MnZnGeO4 (Pnma) was studied in r²SCANh, where its theoretical minimum direct band gap equals 2.39 eV, its crystal density equals 5.25 g/cm³ and its formation energy ΔEcp relative to the most competing phases equals 26 meV per atom. Within DFT (r2SCAN), WMg2CuO6 (P2_1/c) is found to have a theoretical minimum direct band gap of 1.54 eV and a theoretical SOC-corrected band gap of 1.48 eV. Within GW (G₀W₀@r²SCAN), PtBiSbO6 (P-31c) is found to have a theoretical minimum direct band gap of 3.14 eV, a renormalisation factor Z at the valence-band maximum of 0.77, a QP weight at the CBM of 0.79, a theoretical SOC-corrected band gap of 2.85 eV and a theoretical min. direct gap (incl. SOC) of 2.90 eV. Y2Te3 (R-3m) was studied in hybrid DFT (HSE06), where its theoretical minimum direct band gap equals 2.28 eV, its theoretical SOC-corrected band gap equals 1.27 eV and its theoretical min. direct gap (incl. SOC) equals 2.10 eV. Pb3(PO4)2 (C2/c) was studied in hybrid DFT (HSE06), where its theoretical minimum direct band gap equals 4.64 eV, its theoretical SOC-corrected band gap equals 4.36 eV and its theoretical min. direct gap (incl. SOC) equals 4.36 eV. Within hybrid DFT (HSE06), C11H9N5S (P-1) is found to have a theoretical minimum direct band gap of 2.54 eV and a theoretical SOC-corrected band gap of 2.54 eV. SrGe2O5 (P4_3) was studied in r²SCAN+U, where its theoretical minimum direct band gap equals 4.13 eV. Ir3MgBa4O12 (R-3m) was studied in hybrid DFT (HSE06), where its theoretical minimum direct band gap equals 0.80 eV. C6H4Cl3CsN2O3 (P2_1/m) was studied in hybrid DFT (HSE06), where its theoretical minimum direct band gap equals 4.45 eV and its theoretical SOC-corrected band gap equals 4.45 eV. KB5O7(OH)2·H2O (P2_1/c) was studied in hybrid DFT (HSE06), where its theoretical minimum direct band gap equals 8.16 eV and its theoretical SOC-corrected band gap equals 8.16 eV. AlCuLa2O6 (R-3) was studied in hybrid DFT (HSE06), where its theoretical minimum direct band gap equals 2.46 eV. Hf2PuCa3N6 (C2/m) was studied in hybrid DFT (HSE06), where its theoretical minimum direct band gap equals 1.44 eV.